{"formula": "Cu3PSSe3", "sg": "Cm, #8", "xc": "r²SCAN", "remark": "without LO-TO splitting", "highest-frequency Γ mode without LO–TO splitting [1/cm]": 407}
{"formula": "ScTi2NiCu2Al3", "sg": "Amm2", "xc": "r²SCAN", "interband part of Im ε(ω) at a photon energy of 3 eV": 14, "interband part of Im ε(ω) at a photon energy of 5 eV": 11}
{"formula": "Cu3Zr", "sg": "Pmmn, #59", "xc": "r²SCAN", "electric field gradient Vzz at Zr [×10²¹ V/m²]": 5.26, "EFG asymmetry (Zr)": 0.43, "size of the Zr NMR quadrupolar coupling CQ [MHz]": 22.4, "maximum zirconium nuclear quadrupole resonance (NQR) frequency [MHz]": 6.49}
{"formula": "Br4Gd3O4U", "sg": "Amm2, #38", "xc": "r2SCAN+rVV10", "ΔE_hull [meV/atom]": 1, "atomization energy per atom [eV per atom]": 6.11, "density [g/cm^3]": 7.49, "formation enthalpy with spin-orbit coupling [eV per atom]": -3.079}
{"formula": "ordered Mg0.25Hg0.75Te", "sg": "I-42m, #121", "case": "electrons", "xc": "r2SCAN + SOC", "remark": "The undoped crystal's own electrons and holes change the coefficient by 10 μV/K or more up to 10¹⁸ per cm³ at 600 K and up to 10¹⁸ at 900 K, and the second set's often at heavier doping and lower temperature too. Those values hang on the gap, and on giving electrons and holes the same relaxation time. r2SCAN usually makes a gap too narrow. HSE06 gives these bands a gap of 0.54 eV", "peak thermoelectric power factor per relaxation time at 300 K [×10¹⁰ W/(m K² s)]": 0.62, "peak thermoelectric power factor per relaxation time at 600 K [×10¹⁰ W/(m K² s)]": 1.9, "peak thermoelectric power factor per relaxation time at 900 K [×10¹⁰ W/(m K² s)]": 4.6}
{"formula": "Cu2S8Tl2Zr3", "sg": "C2/m, #12", "xc": "r²SCAN", "electron density-of-states effective mass [m_0]": 1.3, "effective density of states at the conduction band edge at 300 K [cm⁻³]": 3.6e+19, "energy of the next conduction band above the lowest one [eV]": 0.03, "hole effective mass mh* [m_0]": 0.76, "hole DOS mass mdh [m_0]": 2.0, "effective density of states for holes at T = 300 K [cm⁻³]": 6.9e+19}
{"formula": "C16H15N3O3S", "sg": "P-1", "xc": "r2SCAN+rVV10 shifted to the HSE06 gap", "calculated energy difference ΔE (absorption onset minus band gap) [eV]": 0.13, "lowest photon energy with direct absorption coefficient α_dir ≥ 10 μm⁻¹ [eV]": 2.94, "direct contribution to the absorption coefficient at 589 nm [per μm]": 0.00, "ideal solar cell efficiency η (thickness L = 0.5 μm, direct absorption) [%]": 6.2}
{"formula": "Ga2AsSb (001)–WC interface", "xc": "r2SCAN with HSE06 band edges", "remark": "this method failed a lab check: a barrier's change between two contacts on one III–V crystal; this method failed a lab check: a barrier's change between two nitrides or other such compounds on Si or Ge", "Schottky barrier to the conduction band [eV]": -0.09, "Schottky barrier to the valence band [eV]": 0.51}